DFT-r2SCAN predicts that Rb3VO4 in P-421c has a conventional cell volume (16 atoms) of 321.8 Å³.
DFT (LDA) gives Ga2AgCa3 in P4/mmm a volume of the unit cell of 134.9 Å³, a number of atoms in the cell of 6 and a volume per atom of 22.48 Å³.
DFT-PBE predicts that La4Ca5C in R3m has a conventional cell volume (hexagonal axes, Z = 3) of 1095 Å³.
DFT-PBEsol predicts that NbBi2LiO6 in Pm has a cell volume V (10 atoms) of 160.6 Å³.
DFT-r2SCAN gives YSc2N3 in Cmcm a cell volume (Z = 4) of 301.0 Å³ and a volume per atom of 12.54 Å³.
rev-vdW-DF2 gives TiOF in Pmmn a volume of the unit cell (Z = 2) of 69.30 Å³ and a volume per atom of 11.55 Å³.
rigid-ion Morse (force field) gives Mg2SrO3 in Immm a cell volume V of 149.4 Å³, a number of formula units Z of 2 and a volume per atom of 12.45 Å³.
DFT-r2SCAN gives ZrTi5O12 in Cm a unit cell volume (Z = 2) of 428.4 Å³.
DFT-PBEsol gives Rh in P63/mmc a unit cell volume (4 atoms) of 54.11 Å³.
DFT-r2SCAN gives AlInMgO4 in Pnma a cell volume (Z = 4) of 323.4 Å³.
DFT-r2SCAN predicts that CoMnB in Pmma has a unit cell volume (18 atoms) of 166.9 Å³.
DFT-r2SCAN gives alpha-GdC2 a unit cell volume (Z = 2) of 86.88 Å³ and a volume per atom of 14.48 Å³.
DFT (LDA) predicts that delafossite AlAgO2 in R-3m has a volume of the unit cell (hexagonal axes, Z = 3) of 127.8 Å³ and a volume per atom of 10.65 Å³.
DFT-r2SCAN gives BiCu3Te4 in Fmm2 a unit cell volume (Z = 4) of 915.3 Å³.
r2SCAN+U gives Ti3O4 in P1 a cell volume (Z = 2) of 152.9 Å³.
DFT-PBE predicts that NiTiO3 in R3c (remark: not the ground state) has a conventional cell volume (hexagonal axes) of 306.7 Å³, a number of formula units Z of 6 and a volume per atom of 10.22 Å³.